Calculated properties

Calculations on the manganese aluminum silicide Mn$_4$Al$_3$Si$_5$ (C2, monoclinic) with r²SCAN yield a mass density of 5.12 g/cm³ and an E$_{coh}$ of 4.13 eV atom⁻¹. With r2SCAN+rVV10, we obtain for a-Si$_{23.6}$Zr$_{5.5}$Al$_{5.1}$O$_{65.8}$ (remark: a learned potential made the glass) a ρ of 2.84 g/cm³. Calculations on Bi$_8$Ca$_8$Cl$_{48}$K$_7$Li (P1, triclinic) with HSEsol yield a mass density of 2.88 g/cm³ and a signed distance to the hull of all other phases (positive above) of 5 meV/atom. With r²SCAN, we obtain for Cs$_3$Ge$_9$Si$_{14}$ (Pm-3, cubic) a mass density of 4.07 g/cm³, an E$_{coh}$ of 3.96 eV atom⁻¹ and a total density of states (TDOS) at E$_F$ of 0.332 per eV per atom.